Calculated properties

TiHf2NbO8 (Cmmm), (001)-plane biaxial strain: +2.4%, cell clamped out of plane
functional: DFT-PBEsol
average distance from each atom to its closest neighbor: 2.044 Å
shortest Hf–X distance (X in the first shell): 2.059 Å
longest Hf bond length in the first coordination shell: 2.135 Å

Sc3CoC4 (Immm), (100) surface, 6.8 Å thick layer
functional: DFT (r2SCAN)
average distance from each atom to its closest neighbor: 1.821 Å
slab thickness between the outermost nuclei: 5.298 Å
shortest interatomic distance d_min: 1.345 Å

B1 strontium selenide, (001)-plane biaxial strain: +3%, cell clamped out of plane
functional: DFT-PBEsol
average distance from each atom to its closest neighbor: 3.102 Å
shortest Sr–X distance (X in the first shell): 3.102 Å
longest Sr bond length in the first coordination shell: 3.195 Å

HfV4N5 (Immm), on the lattice of HfTi4N5
functional: DFT-PBEsol
average distance from each atom to its closest neighbor: 2.063 Å
V-site bond length averaged over the 6 nearest neighbours: 2.130 Å

ZrSiC2 (R3m), in the TiSiC2 lattice
functional: DFT-PBEsol
average distance from each atom to its closest neighbor: 1.888 Å
Zr-site bond length averaged over the 4 nearest neighbours: 2.061 Å

Nb2IrCu (Pmm2), in the Mo2IrCu lattice
functional: DFT (r2SCAN)
average distance from each atom to its closest neighbor: 2.671 Å
Nb-site bond length averaged over the 12 nearest neighbours: 2.727 Å

Pb2TiSnO6 (Amm2), (010) surface, 4.0 Å thick layer
functional: DFT-PBE
average distance from each atom to its closest neighbor: 1.994 Å
slab thickness between the outermost nuclei: 3.592 Å
shortest interatomic distance d_min: 1.797 Å

B2 RuTi (Pm-3m), (110) surface, 4.4 Å thick layer
functional: DFT-PBE
average distance from each atom to its closest neighbor: 2.525 Å
slab thickness between the outermost nuclei: 2.095 Å
shortest interatomic distance d_min: 2.525 Å

NaCrSe2 (R-3m), (11-20) surface, 3.7 Å thick layer
functional: DFT (r2SCAN)
average distance from each atom to its closest neighbor: 2.530 Å
slab thickness between the outermost nuclei: 2.096 Å
shortest interatomic distance d_min: 2.408 Å

NbW (Cmmm), (010) surface, 6.8 Å thick layer
functional: DFT-PBEsol
average distance from each atom to its closest neighbor: 2.733 Å
slab thickness between the outermost nuclei: 4.576 Å
shortest interatomic distance d_min: 2.686 Å

RuGa (Pm-3m), in the RuSi lattice
functional: DFT-PBEsol
average distance from each atom to its closest neighbor: 2.520 Å
Ga-site bond length averaged over the 8 nearest neighbours: 2.520 Å

BaCd2As2 (P-3m1), in the BaCd2P2 lattice
functional: DFT-PBEsol
average distance from each atom to its closest neighbor: 2.766 Å
As-site bond length averaged over the 4 nearest neighbours: 2.691 Å

tetragonal Fe2As (P4/nmm), (100) surface, 5.5 Å film
functional: DFT-PBE
average distance from each atom to its closest neighbor: 2.450 Å
slab thickness between the outermost nuclei: 3.976 Å
shortest interatomic distance d_min: 2.446 Å

Hf2Ag (I4/mmm), (001)-plane biaxial strain: +3%, cell clamped out of plane
functional: DFT-PBEsol
average distance from each atom to its closest neighbor: 3.027 Å
shortest Ag–X distance (X in the first shell): 3.027 Å
longest Ag bond length in the first coordination shell: 3.273 Å

NiAs (P63/mmc), on the lattice of NiSb
functional: DFT-PBEsol
average distance from each atom to its closest neighbor: 2.565 Å
As-site bond length averaged over the 6 nearest neighbours: 2.592 Å

CaCN2 (R-3m), (11-20) surface, 5.6 Å film
functional: DFT (r2SCAN)
average distance from each atom to its closest neighbor: 1.509 Å
slab thickness between the outermost nuclei: 3.539 Å
shortest interatomic distance d_min: 1.226 Å

KLiTe (P4/nmm), uniaxial ε_[001] = +2%, ε⊥ = 0
functional: DFT-PBEsol
average distance from each atom to its closest neighbor: 3.081 Å
shortest Li–X distance (X in the first shell): 2.852 Å
longest Li bond length in the first coordination shell: 2.852 Å

ScAlN2 (R3m), uniaxial ε_[1-100] = +1%, ε⊥ = 0
functional: DFT-PBEsol
average distance from each atom to its closest neighbor: 1.952 Å
shortest Al–X distance (X in the first shell): 1.899 Å
longest Al bond length in the first coordination shell: 1.982 Å

CdHgSTe (P3m1), (11-20) surface, 4.3 Å thick layer
functional: DFT (LDA)
average distance from each atom to its closest neighbor: 2.490 Å
slab thickness between the outermost nuclei: 3.040 Å
shortest interatomic distance d_min: 2.421 Å

Li2CaPbO4 (I-42m), in the Li2CaGeO4 lattice
functional: DFT-PBEsol
average distance from each atom to its closest neighbor: 1.948 Å
Pb-site bond length averaged over the 4 nearest neighbours: 2.051 Å

NaZnAs (P4/nmm), (001)-plane biaxial strain: -2.25%, cell clamped out of plane
functional: DFT-PBEsol
average distance from each atom to its closest neighbor: 2.696 Å
shortest As–X distance (X in the first shell): 2.546 Å
longest As bond length in the first coordination shell: 2.546 Å

NbTaMo2 (Fm-3m), in the NbWMo2 lattice
functional: DFT-PBEsol
average distance from each atom to its closest neighbor: 2.742 Å
Ta-site bond length averaged over the 8 nearest neighbours: 2.742 Å

scheelite-type barium tungstate
functional: DFT-PBEsol
average distance from each atom to its closest neighbor: 1.948 Å
unit cell dimension a: 5.613 Å
lattice constant c: 12.53 Å
Ba-site bond length averaged over the 8 nearest neighbours: 2.732 Å
experiment: a = 5.64, c = 12.7 Å (tetragonal)

TaNbP2 (P-6m2), (11-20) surface, 5.0 Å film
functional: DFT-PBE
average distance from each atom to its closest neighbor: 2.508 Å
slab thickness between the outermost nuclei: 3.715 Å
shortest interatomic distance d_min: 2.495 Å